According to r²SCAN-L, Pt3 Ta1 [P2_1/m, No. 11] has a unit-cell volume of 254.9 Å³, a number of atoms in the cell of 16 and a volume per atom of 15.93 Å³.

According to r²SCAN+rVV10, Al1 Ga1 In2 Se6 [Pm, No. 6] has a volume of the unit cell of 254.4 Å³, a number of atoms in the cell of 10 and a volume per atom of 25.44 Å³.

At the r²SCAN+rVV10 level, HfTi2Se4 [Pnnm] shows a conventional cell volume (Z = 2) of 284.5 Å³.

At the PET-MAD-S 1.6 (machine-learned potential) level, Ag1 Au1 Bi2 In2 [F222, No. 22] shows a cell volume V of 599.6 Å³, a number of atoms in the cell of 24 and a volume per atom of 24.98 Å³.

According to HSE06, Cd3 Pb1 S2 Se2 [Cm, No. 8] has a volume of the unit cell (Z = 2) of 454.3 Å³.

At the PBEsol level, Al1 In2 Sb3 [P3m1, No. 156] shows a unit cell volume (Z = 1) of 196.6 Å³.

According to SevenNet-0 (machine-learned potential), Cr1 O1 Pd1 Se1 [Pm, No. 6] (remark: doubtful: it relaxed to a cell whose proportions differ from the given one's by over 8%) has a cell volume (4 atoms) of 62.62 Å³ and a volume per atom of 15.66 Å³.

According to r²SCAN, Ba2 O6 Sc1 Ta1 [P4/mmm, No. 123] has a cell volume V of 140.1 Å³ and a number of atoms in the cell of 10.